Q: What does LDA give for ScFe (Pm-3m)?
A: The unit cell volume (2 atoms) is 28.07 Å³ and the volume per atom is 14.04 Å³.

Q: What does r2SCAN give for Rh3IrAl4 (I4/mmm)?
A: The unit cell volume is 212.0 Å³ and the number of atoms in the cell is 16.

Q: What does r2SCAN+rVV10 give for Al2HfSe5 (P21/m)?
A: The unit cell volume (Z = 8) is 1694 Å³.

Q: What does PBEsol give for Mn2AlGe (I4mm)?
A: The unit cell volume (8 atoms) is 105.4 Å³.

Q: What does r2SCAN+rVV10 give for Ag8Hg3Sn4ReSe16 (P1)?
A: The unit cell volume is 865.0 Å³, the number of formula units Z is 1 and the volume per atom is 27.03 Å³.

Task: estimate the PBEsol result for Pt2Sn (P63/mmc).
Answer: unit cell volume (Z = 2) 100.9 Å³ and volume per atom 16.81 Å³

Task: estimate the HISS result for Mg4SnS3Se2 (Imm2).
Answer: unit cell volume (20 atoms) 403.4 Å³ and volume per atom 20.17 Å³

Task: estimate the r2SCAN+rVV10 result for ThS (Fm-3m).
Answer: unit cell volume 185.7 Å³ and number of formula units Z 4

Q: What does vdW-DF3-opt1 give for Pd7Cd (Fm-3m)?
A: The unit cell volume (Z = 4) is 487.0 Å³.

Task: estimate the r2SCAN result for Li4InO2 (P-3m1).
Answer: unit cell volume 160.7 Å³ and number of atoms in the cell 14

Task: estimate the PBEsol result for RbGeO (I4/mmm).
Answer: unit cell volume 308.7 Å³ and number of atoms in the cell 12

Q: What does PW91 give for ordered Zr0.5Ti0.5O2 (I-4m2)?
A: The unit cell volume (12 atoms) is 156.8 Å³.

Task: estimate the PBE result for Mn2Pt3 (I4/mmm).
Answer: unit cell volume 147.7 Å³ and number of atoms in the cell 10

Task: estimate the r2SCAN+rVV10 result for Hf3CoGe2 (Pnma).
Answer: unit cell volume (24 atoms) 420.2 Å³

Task: estimate the r2SCAN result for InAl5N6 (Cm).
Answer: unit cell volume (Z = 2) 268.3 Å³

Task: estimate the r2SCAN result for Cs3RbPb2Ge2 (C2).
Answer: unit cell volume (32 atoms) 1447 Å³

Task: estimate the MACE-MPA-0 (machine-learned potential) result for Ag2In2Te3Se (Fmm2).
Answer: unit cell volume 1072 Å³ and number of formula units Z 4

Task: estimate the PBE result for Sc3Zr3CuPb2 (P-62m).
Answer: unit cell volume (Z = 1) 202.9 Å³

Task: estimate the r2SCAN result for SrMgTiO4 (P2/c).
Answer: unit cell volume (14 atoms) 183.0 Å³

Task: estimate the SG4 result for Ba3ZnSe4 (R-3c).
Answer: unit cell volume (hexagonal axes, Z = 6) 1498 Å³

Task: estimate the LAK result for rock-salt YSe (Fm-3m).
Answer: unit cell volume (Z = 4) 198.2 Å³

Task: estimate the SevenNet-0 (machine-learned potential) result for Ru2Co2NiSi10 (R3m).
Answer: unit cell volume (hexagonal axes) 619.6 Å³, number of formula units Z 3 and volume per atom 13.77 Å³

Task: estimate the SevenNet-l3i5 (machine-learned potential) result for Mn2AlInN (P4/mmm).
Answer: unit cell volume 62.16 Å³ and number of formula units Z 1

Task: estimate the HSE06+D3 result for MoW3S4Se4 (Pm).
Answer: unit cell volume 228.7 Å³ and number of formula units Z 1

Task: estimate the PBE result for LiAuF2 (P4/mmm).
Answer: unit cell volume (Z = 1) 69.38 Å³

Task: estimate the PBEsol result for Si4C3Ge (Pmm2).
Answer: unit cell volume (8 atoms) 97.93 Å³

Task: estimate the r2SCAN result for SnZn4Se5 (Imm2).
Answer: unit cell volume (Z = 2) 502.4 Å³

Task: estimate the HISS result for ordered Mg0.2Cd0.8Se (R3m).
Answer: unit cell volume (hexagonal axes) 840.5 Å³ and number of atoms in the cell 30

Task: estimate the r2SCAN result for Sc2SiC (C2/c).
Answer: unit cell volume (48 atoms) 798.7 Å³

Task: estimate the PBEsol result for CaMnF6 (R-3) (remark: doubtful: two programs disagree under PBEsol).
Answer: unit cell volume (hexagonal axes, Z = 3) 353.1 Å³

Task: estimate the TPSS result for CaMgGe (F-43m).
Answer: unit cell volume 303.9 Å³ and number of atoms in the cell 12

Task: estimate the r2SCAN result for Fe3B (Cmcm).
Answer: unit cell volume (Z = 4) 158.9 Å³ and volume per atom 9.930 Å³